{"compound": "RbHfSe2F", "space_group": "P21/m", "method": "r2SCAN+rVV10", "average electron effective mass [m_0]": 0.67}
{"compound": "Ag2CdSiS4", "space_group": "I-42m", "system": "Au on Ag's site", "method": "the study of a defect (r2SCAN, against HSE06's band edges)", "ΔE_f of the defect at midgap under optimal growth conditions for its formation [eV]": 0.45}
{"compound": "CuAu-ordered InGaP2", "space_group": "P-4m2", "system": "(100) surface, ending in InP over GaP, from the bulk band edges", "method": "HSE06", "surface IP [eV]": 5.4}
{"compound": "CsCuZnS2", "space_group": "Cmme", "method": "r2SCAN+rVV10", "avg. Bader charge (Cs) [e]": 0.81, "avg. Bader charge (Cu) [e]": 0.36, "avg. Bader charge (Zn) [e]": 0.91, "avg. Bader charge (S) [e]": -1.04}